First-principles data

We ran r2SCAN+rVV10 on BaAu₂O₄(112) on Ag₂SiO₃(001) and found that its interface separation energy is 2.03 J/m^2, its closest atomic contact across the interface is 2.07 angstrom and its interface dipole is 0.369 eV.